SnCdS2 in P4/mmm by MACE-MPA-0 (machine-learned potential) -> volume of the conventional unit cell (Z = 1) 91.50 Å³, volume per atom 22.87 Å³
tetragonal strontium lutetium iron oxide SrLuFe2O5 in P4/mmm, #123 by DFT-PBEsol -> volume of the conventional unit cell (Z = 1) 101.1 Å³
NaMg2Nb3WRu in P4/nmm by DFT-r2SCAN -> volume of the conventional unit cell (16 atoms) 314.2 Å³
monoclinic SnSiO4 in C2, #5 by PET-OMat-S+D3(BJ) (machine-learned potential) -> volume of the conventional unit cell 422.1 Å³, number of formula units Z 4
Ti3ZnAl2 in Cmmm by HSE12s -> volume of the conventional unit cell (12 atoms) 190.5 Å³
trigonal tungsten zirconium selenide WZrSe4 in P3m1, #156 by rVV10 -> volume of the conventional unit cell (Z = 1) 142.7 Å³
orthorhombic palladium indium phosphide Pd3In2P in Cmcm, #63 by DFT-r2SCAN -> volume of the conventional unit cell (Z = 4) 430.1 Å³, volume per atom 17.92 Å³
trigonal Si6GeC5 in P31m, #157 by DFT-PBEsol -> volume of the conventional unit cell (12 atoms) 140.7 Å³